Na2ScPaSe4 (space group P2/m) was studied in r²SCAN, where its magnetic moment equals 0.00 μ_B/atom. the lithium copper nickel fluoride LiCuNiF6 (space group P42nm) was studied in r2SCAN+U, where its magnetic moment equals 0.00 μ_B/atom. Within r2SCAN+rVV10, the platinum telluride PtTe8 (space group Fmmm) is found to have a magnetic moment of 0.00 μ_B/atom. Within LDA, the Ti-Fe-Ir-Zn compound TiFeIrZn (space group F-43m) (noncollinear tetrahedral spin configuration) is found to have a magnetic moment of 0.00 μ_B/atom. the calcium vanadium oxide CaV4O8 (space group Cm) was studied in r²SCAN, where its magnetic moment equals 0.46 μ_B/atom. Rb2RhF6 (space group P-3m1) was studied in r²SCAN, where its magnetic moment equals 0.00 μ_B/atom. Within LDA, vanadium monoselenide (space group P63/mmc) (remark: not the ground state) is found to have a magnetic moment of 1.19 μ_B/atom. the barium titanium iron oxide Ba2TiFeO6 (space group Fm-3m) was studied in GGA-PBEsol, where its magnetic moment equals 0.20 μ_B/atom.